Calculated properties

According to rVV10, orthorhombic LaSc₃H₄I₈ in Imm2 has a cell volume of 821.5 Å³, a number of atoms in the cell of 32 and a volume per atom of 25.67 Å³. According to rev-vdW-DF2, hexagonal tin rhenium telluride SnReTe₄ in P6̄m2 has a cell volume of 170.0 Å³ and a number of atoms in the cell of 6.